Calculated properties

With r2SCAN+U, we obtain for AcMnGeO5 (C2/c) an average electron effective mass of 1.60 m₀.
Calculations on PbMgSeTe (Pmn2_1, no. 31) with LMBJ yield an average electron effective mass of 0.31 m₀.
Calculations on GaSb3Se6 (Cmc2_1, no. 36) with r2SCAN+rVV10 yield an average electron effective mass of 0.82 m₀.
With DFT (PBEsol), we obtain for KLiSO4 (F-43m, no. 216) an average electron effective mass of 0.64 m₀.
With TPSS, we obtain for NaAu3HfTe4 (P-43m) (+1.2% biaxial strain in the (001) plane) an average electron effective mass of 0.14 m₀.
Calculations on KUBS4 (P2_1/m, no. 11) with DFT (r2SCAN) yield an average electron effective mass of 4.20 m₀.
With BEEF-vdW, we obtain for Li2LaBiTe4 (P2/m, no. 10) an average electron effective mass of 0.28 m₀.
With DFT (PBEsol), we obtain for Au3NbSeS2Te (Cm, no. 8) an average electron effective mass of 0.25 m₀.